DFT results

Bi₂CaTeO₈ [Cmmm, No. 65]
functional: r²SCAN
absorption of a small sphere in water (400 to 700 nm): 9.5 μm²/μm³
absorption of a small sphere in water (700 to 1350 nm): 14 μm²/μm³

PtPd₂Ba [R3̄m, No. 166]
functional: r²SCAN
absorption of a small sphere in water (400 to 700 nm): 14 μm²/μm³
absorption of a small sphere in water (700 to 1350 nm): 4.6 μm²/μm³

Cu₂RhFe [I4̄m2, No. 119]
functional: r²SCAN
absorption of a small sphere in water (400 to 700 nm): 12 μm²/μm³
absorption of a small sphere in water (700 to 1350 nm): 4.1 μm²/μm³

Ca2PtIn [Amm2]
functional: r²SCAN
absorption of a small sphere in water (400 to 700 nm): 29 μm²/μm³
absorption of a small sphere in water (700 to 1350 nm): 7.5 μm²/μm³